Computed values

Task: estimate the EAM (force field) result for PdMoTi2 in P4/mmm.
Answer: GH 56.43 GPa, E_VRH 151.2 GPa, c11 209.1 GPa, c12 130.9 GPa, c13 141.6 GPa and c33 177.3 GPa

Task: estimate the PET-MAD-S 1.6 (machine-learned potential) result for ordered Sr1.5Ca0.5NF in R-3m.
Answer: GH 40.85 GPa, E_VRH 99.95 GPa, highest phonon frequency at q = 0 for the cell used in the calculation 473.0 cm^-1, polycrystalline Poisson's ratio ν (Hill average) 0.223, aggregate compressional wave velocity VP 5.220 km/s and transverse wave speed cT in a polycrystalline solid 3.116 km/s

Task: estimate the LDA result for Rb2NaP in P63/mmc.
Answer: GH 11.16 GPa, E_VRH 28.03 GPa, c11 37.45 GPa, c12 13.69 GPa and c13 11.39 GPa

Task: estimate the PET-OMat-S (machine-learned potential) result for ordered MnFe2Sn0.5Si0.5 in P4/mmm (periodic 1/1 multilayer).
Answer: GH 83.90 GPa, E_VRH 216.0 GPa, polycrystalline Poisson's ratio ν (Hill average) 0.287, aggregate compressional wave velocity VP 5.847 km/s, transverse wave speed cT in a polycrystalline solid 3.195 km/s and ΘD (elastic) 461.8 K